DFT results

monoclinic Al4Ga3LaO12 in Cm was studied in rMS-RPBEl (remark: doubtful), where its directionally averaged hole effective mass (harmonic mean) equals 3.889 m_e.

PtBe5 in F-43m was studied in r2SCAN meta-GGA, where its me* equals 1.10 m_e.

Within r²SCAN+U, triclinic Pu3Ce4O12 in P-1 is found to have a volume of 15.5 Å^3/atom.

triclinic IrRuTe6 in P-1 was studied in r²SCAN+rVV10, where its R at λ = 450 nm equals 55 %, its R at λ = 550 nm equals 50 %, its R at λ = 633 nm equals 47 % and its R at λ = 650 nm equals 47 %.